Simulation summary

Task: estimate the r2SCAN meta-GGA result for InZrN2 (space group R-3m).
Answer: unit-cell volume (hexagonal axes, 12 atoms) 151.2 Å³

Task: estimate the r2SCAN+U+rVV10 result for tetragonal MoVO5 (space group #85).
Answer: unit-cell volume (14 atoms) 177.2 Å³

Task: estimate the rMS-RPBEl result for orthorhombic Pt2Nb (space group #71).
Answer: unit-cell volume 93.58 Å³ and number of formula units Z 2

Q: What does r2SCAN+D3(BJ) give for Mg3Sc6Hf2Ti (space group Cmmm)?
A: The unit-cell volume (Z = 2) is 539.5 Å³.

Q: What does DFT-LDA give for IrSbTe (space group P213)?
A: The unit-cell volume is 263.3 Å³ and the number of atoms in the cell is 12.

Task: estimate the PET-MAD-S 1.6+D3(BJ) (machine-learned potential) result for orthorhombic InAl2Sc5N8 (space group #35).
Answer: unit-cell volume 340.7 Å³, number of formula units Z 2 and volume per atom 10.65 Å³

Task: estimate the r2SCAN+D3(BJ) result for AlBP2 (space group P-6m2).
Answer: unit-cell volume 83.34 Å³ and number of atoms in the cell 4

Q: What does DFT (PBEsol) give for SbAsO4 (space group P21/m)?
A: The unit-cell volume (12 atoms) is 179.8 Å³.